Calculated properties

r2SCAN+rVV10 run on SbOBr (antimonyl bromide) (C2/m, monoclinic) finished: hole density-of-states effective mass = 1.7 m0, valence band effective density of states Nv at 300 K = 5.6e+19 cm⁻³, energy offset between the first and second valence bands = 0.31 eV
r2SCAN+rVV10 run on Cl8Li2Th (C2/m, monoclinic) finished: hole density-of-states effective mass = 4.4 m0, valence band effective density of states Nv at 300 K = 2.3e+20 cm⁻³, energy offset between the first and second valence bands = 0.03 eV